Computed values

HfNb3Fe8 (P3m1) by r²SCAN with spin–orbit coupling -> magnetic polarization J (spin only) 1.17 T
TaCrYO$_{6}$ (P$\bar{3}$1c, trigonal) by r²SCAN with spin–orbit coupling -> magnetic polarization J (spin only) 0.21 T
Ga$_{5}$CoSc$_{6}$ (Cmmm, orthorhombic) by r²SCAN with spin–orbit coupling -> magnetic polarization J (spin only) 0.07 T
Cu$_{3}$Pd$_{4}$Fe (P4/mmm, tetragonal) by r²SCAN with spin–orbit coupling -> magnetic polarization J (spin only) 0.45 T
Fe6Ge2C (P4/mmm) by r²SCAN with spin–orbit coupling -> magnetic polarization J (spin only) 0.65 T
SnNi$_{9}$Sc$_{2}$ (P4/mmm, tetragonal) by r²SCAN with spin–orbit coupling -> magnetic polarization J (spin only) 0.11 T
Ru$_{3}$CdBa$_{4}$O$_{12}$ (C2/m, monoclinic) by r²SCAN with spin–orbit coupling -> magnetic polarization J (spin only) 0.08 T
Co$_{2}$TiSc (P4/mmm, tetragonal) by r²SCAN with spin–orbit coupling -> magnetic polarization J (spin only) 0.22 T